Computed values

Within AM05, barium disulfide (BaS$_{2}$) (Immm) is found to have a volume of the unit cell (6 atoms) of 178.2 Å³ and a volume per atom of 29.70 Å³. Within TPSS, Na$_{8}$SSe$_{3}$ (Pm$\bar{3}$m) is found to have a volume of the unit cell (12 atoms) of 312.3 Å³. CuF$_{6}$Na$_{2}$Zn (Amm2) was studied in SevenNet-0 (machine-learned potential), where its volume of the unit cell equals 475.5 Å³, its number of atoms in the cell equals 40 and its volume per atom equals 11.89 Å³. Cd$_{2}$S$_{3}$Zn (P6$_{3}$mc) was studied in PET-MAD-S 1.6 (machine-learned potential), where its volume of the unit cell equals 280.5 Å³ and its number of formula units Z equals 2. kagome Bi$_{5}$CsTi$_{3}$ was studied in PBEsol, at 300 K with vibrations, on the crystal relaxed again in that, where its volume of the unit cell (Z = 1) equals 274.1 Å³ and its volume per atom equals 30.46 Å³. Within PBEsol, Cu2TiSnO6 (R3) is found to have a volume of the unit cell (hexagonal axes) of 319.8 Å³, a number of formula units Z of 3 and a volume per atom of 10.66 Å³. Ba$_{2}$O$_{6}$SnTi (P4mm) was studied in rigid-ion Morse (force field) (remark: doubtful), where its volume of the unit cell (10 atoms) equals 134.1 Å³. Within r2SCAN, As$_{2}$CaLaZn$_{2}$ (P$\bar{3}$m1) is found to have a volume of the unit cell (6 atoms) of 134.8 Å³ and a volume per atom of 22.46 Å³.